Simulation summary

V3Mo3Sn2 in R32
functional: AM05
density of states within about 0.2 eV of the Fermi level: 0.469 states/eV per atom

tetragonal Cu5AgSi in No. 123
functional: DFT-LDA
density of states within about 0.2 eV of the Fermi level: 0.325 states/eV per atom

alpha-Ti in P63/mmc, -1% uniaxial strain along [11-20]
functional: TM
density of states within about 0.2 eV of the Fermi level: 1.036 states/eV per atom
mean Fermi velocity: 2.855 10⁵ m/s
energy relative to the unstrained cell: 1.204 meV/atom
uniaxial stress, positive in tension: -1.529 GPa

RbZn4P2Bi in R-3m
functional: HSE06 hybrid DFT
density of states within about 0.2 eV of the Fermi level: 0.109 states/eV per atom

tetragonal V8Pt(101) surface in No. 139, d_slab = 5.7 Å
functional: GAM
density of states within about 0.2 eV of the Fermi level: 1.491 states/eV per atom

In3Se4 in R-3m
functional: DFT-LDA
density of states within about 0.2 eV of the Fermi level: 0.164 states/eV per atom

cubic MnFe2Si in No. 225, -1.5% equibiaxial strain in (001)
functional: DFT-LDA
density of states within about 0.2 eV of the Fermi level: 0.914 states/eV per atom
mean Fermi velocity: 1.419 10⁵ m/s
spin polarisation near the Fermi level: 93.67 %
largest spin moment on one atom: 2.272 μB
energy relative to the unstrained cell: 1.116 meV/atom
mean in-plane stress, positive in tension: -1.892 GPa

tetragonal Ta3Cu5 in No. 123, +2.4% equibiaxial strain in (001)
functional: LDA (VWN)
density of states within about 0.2 eV of the Fermi level: 0.957 states/eV per atom